[r2SCAN+U] silver nickel fluoride (AgNiF6) (#148): Ag magnetic moment = 0.74 μB
[r2SCAN] Gd-Zr-Au-Ga compound GdZrAu2Ga2 (#187): Gd magnetic moment = 7.20 μB, Zr magnetic moment = 0.19 μB
[r2SCAN] Ba3Co4Ge4 (I-43m): Ge magnetic moment = -0.04 μB
[r2SCAN+U] F2Mn3NpO6 (#12): Np magnetic moment = 1.29 μB, F magnetic moment = 0.10 μB
[r2SCAN] Co-Ni-Pt compound Co2Ni3Pt3 (#71): Co magnetic moment = 2.12 μB
[r2SCAN] Sc-Co-Pd compound Sc3Co2Pd (#123): Co magnetic moment = 1.30 μB, Pd magnetic moment = 0.03 μB
[r2SCAN+U] Pu2O(PO4)2 (C2221): Pu magnetic moment = 3.42 μB
[r2SCAN+U+rVV10] silver chromium fluoride (AgCrF6) (#2): Ag magnetic moment = -0.57 μB, Cr magnetic moment = 1.58 μB